First-principles data

When trigonal YCuTe₂ in P3̄m1, No. 164 is calculated with B3PW91, the volume of the unit cell (4 atoms) is 105.6 Å³.
We ran r2SCAN on cubic ThAl₃ in Pm3̄m, No. 221 and found that its volume of the unit cell is 86.28 Å³, its number of formula units Z is 1 and its volume per atom is 21.57 Å³.
We ran SevenNet-0 (machine-learned potential) on zinc-blende ZnSe in F4̄3m, No. 216 and found that its volume of the unit cell is 189.2 Å³ and its number of formula units Z is 4.
We ran r2SCAN on SmHO in F-43m and found that its volume of the unit cell (Z = 4) is 160.7 Å³.
We ran MACE-MPA-0 (machine-learned potential) on Ti4MgZnS8 in F-43m and found that its volume of the unit cell is 1071 Å³ and its number of formula units Z is 4.
We ran PBE+D3(BJ) on Mo3Se5S in Cm and found that its volume of the unit cell is 347.1 Å³, its number of formula units Z is 2 and its volume per atom is 19.28 Å³.
When Au in Fm-3m is calculated with rev-vdW-DF2, the volume of the unit cell is 70.12 Å³, the number of atoms in the cell is 4 and the volume per atom is 17.53 Å³.
When orthorhombic K₂NaP in Cmcm, No. 63 is calculated with PET-OMat-S+D3(BJ) (machine-learned potential), the volume of the unit cell is 466.9 Å³ and the number of formula units Z is 4.
We ran MACE-MPA-0 (machine-learned potential) on rhombohedral CoNi in R3̄m, No. 166 and found that its volume of the unit cell (hexagonal axes, Z = 6) is 131.2 Å³.
When CrTaSiO6 in P42nm is calculated with r2SCAN+U, the volume of the unit cell is 176.0 Å³ and the number of atoms in the cell is 18.
When tetragonal Sr₂ZrMnO₆ in P4/mmm, No. 123 is calculated with SevenNet-0 (machine-learned potential) (remark: not the ground state), the volume of the unit cell (Z = 1) is 134.1 Å³.
When monoclinic InGaSeTe in C2, No. 5 is calculated with PBE, the volume of the unit cell is 481.3 Å³ and the number of formula units Z is 4.